Computed values

With r2SCAN+rVV10 on a learned potential's paths, we obtain for S migration by the interstitial mechanism in Hg2CdS3 [Cc] (path: the easiest) a migration energy of 0.24 eV.
With r2SCAN+rVV10, we obtain for triclinic C12H20CuN10O6 [P-1] a Bader partial charge averaged over Cu sites of 1.18 e, a Bader partial charge averaged over C sites of 0.44 e, a Bader partial charge averaged over O sites of -0.59 e, a Bader partial charge averaged over N sites of -0.69 e and a Bader partial charge averaged over H sites of 0.20 e.
With r2SCAN, we obtain for tetragonal Fe3RuIr12 [P4/mmm] a d_NN(Fe–Ir) of 2.66 Å, a shortest Ir–Ir distance of 2.69 Å and a d_NN(Ru–Ir) of 2.69 Å.
Calculations on LaPdCuAl2 [P4/nmm] with r2SCAN yield a heat of formation of -0.64 eV atom⁻¹.
With r2SCAN, we obtain for cubic VCo3 [Pm-3m] a mean density of states in a window of roughly ±0.4 eV centred on E_F of 0.795 states/eV per atom.
With HSE06 + spin-orbit coupling, we obtain for electron carriers in orthorhombic Ba3CrO6 [Cmc21] (remark: The electrons are so heavy that they may hop rather than move in bands, which the calculation assumes) a thermopower S with 1e+18 carriers/cm³ at 600 K of -810 μV K⁻¹, a thermopower S with 1e+19 carriers/cm³ at 600 K of -612 μV K⁻¹, a thermopower S with 1e+20 carriers/cm³ at 600 K of -413 μV K⁻¹ and a thermopower S with 1e+21 carriers/cm³ at 600 K of -213 μV K⁻¹.
Calculations on rhombohedral Ca2Ni6SnC [R-3m] with MACE-MPA-0 (machine-learned potential) yield a bulk modulus K of 94 GPa.
With SOGGA11, we obtain for a S_Se center (site 1 of 2) in tetragonal Y4AsSe3 [I4/mmm] (site fraction 1/12) (remark: doubtful: it includes the strain energy of another functional's geometry) an energy of substitution of -0.14 eV.